Computed values

SrNi3Rh4O12 (space group Im-3) was studied in r2SCAN+U, where its unit cell volume equals 416.0 Å³ and its number of atoms in the cell equals 40.
ZrPtSn (space group Pnma) was studied in r2SCAN, where its unit-cell volume (12 atoms) equals 237.5 Å³.